{"formula": "ZnCaSrSb2", "sg": "Cmc21", "case": "(100) face, ZnCaSrSb2-terminated, with ZnCaSrSb2 beneath, from the bulk band edges", "xc": "hybrid DFT (HSE06)", "E_vac − E_CBM [eV]": 3.2}